Calculated properties

## CdV2O6 (space group Amm2)
SG4 results
unit-cell volume (Z = 2): 310.9 Å³
volume per atom: 17.27 Å³

## trigonal In2SeS (space group P-3m1)
r2SCAN+D4 results
unit-cell volume: 226.1 Å³
number of atoms in the cell: 8

## cubic Pb4TeSe3 (space group Pm-3m)
MACE-MPA-0 (machine-learned potential) results
unit-cell volume: 253.2 Å³
number of atoms in the cell: 8
volume per atom: 31.65 Å³

## monoclinic NbTa3AsN3 (space group Cm)
DFT-PBEsol results
unit-cell volume (16 atoms): 195.7 Å³
volume per atom: 12.23 Å³

## cubic In6LaCa (space group Fm-3m)
DFT-r2SCAN results
unit-cell volume: 845.1 Å³
number of atoms in the cell: 32

## Pb5S2SeTe2 (space group C2/m)
DFT-r2SCAN results
unit-cell volume: 606.4 Å³
number of formula units Z: 2

## monoclinic ScSbO4 (space group P2_1/c)
DFT-PBE results
unit-cell volume: 146.6 Å³
number of formula units Z: 2

## Ga-III (space group I4/mmm)
PET-OMAD-S (machine-learned potential) results
unit-cell volume (2 atoms): 35.32 Å³
volume per atom: 17.66 Å³

## trigonal NaCsTeCl6 (space group P312)
r2SCAN+rVV10 results
unit-cell volume (Z = 1): 314.2 Å³

## monoclinic Sr2CoI6 (space group C2/m)
r2SCAN+rVV10 results
unit-cell volume (18 atoms): 642.3 Å³
volume per atom: 35.68 Å³

## monoclinic Pd2Nb (space group C2/m)
DFT-HSE06 results
unit-cell volume (6 atoms): 92.63 Å³
volume per atom: 15.44 Å³

## monoclinic CrNa2H2F8 (space group C2/m)
r2SCAN+U results
unit-cell volume: 281.3 Å³
number of atoms in the cell: 26
volume per atom: 10.82 Å³

## trigonal Zn2AgK3F9 (space group P-3m1)
DFT-r2SCAN results
unit-cell volume (15 atoms): 213.0 Å³

## orthorhombic AlInP2 (space group Pmc2_1)
DFT-r2SCAN results
unit-cell volume: 183.8 Å³
number of atoms in the cell: 8

## orthorhombic GaIn2As3 (space group Imm2)
DFT-PBEsol results
unit-cell volume: 315.5 Å³
number of atoms in the cell: 12
volume per atom: 26.29 Å³

## tetragonal GaAlSc2 (space group P4/mmm)
DFT-r2SCAN results
unit-cell volume (4 atoms): 75.62 Å³
volume per atom: 18.91 Å³

## tetragonal InAgCa2Te4 (space group I-42m)
r2SCAN+rVV10 results
unit-cell volume: 616.6 Å³
number of atoms in the cell: 16

## hexagonal PbIr (space group P6_3/mmc)
DFT-r2SCAN results
unit-cell volume (4 atoms): 84.16 Å³

## hexagonal PdRh5V3 (space group P6_3/mcm)
DFT-r2SCAN results
unit-cell volume: 247.9 Å³
number of formula units Z: 2
volume per atom: 13.77 Å³

## monoclinic PtPdOCl2 (space group C2/c)
DFT-PBEsol results
unit-cell volume (Z = 4): 400.7 Å³
volume per atom: 20.03 Å³

## tetragonal NiRhSi2 (space group P4mm)
DFT-PBEsol results
unit-cell volume (Z = 1): 49.24 Å³

## alpha-quartz silicon dioxide (space group P3_221)
Tersoff (force field) results
unit-cell volume: 123.6 Å³
number of formula units Z: 3

## orthorhombic Ni2Pt3CoSi3 (space group Imm2)
MACE-MPA-0 (machine-learned potential) results
unit-cell volume: 244.2 Å³
number of atoms in the cell: 18

## trigonal V10Si6C (space group P-31m)
DFT-PBEsol results
unit-cell volume (Z = 1): 206.6 Å³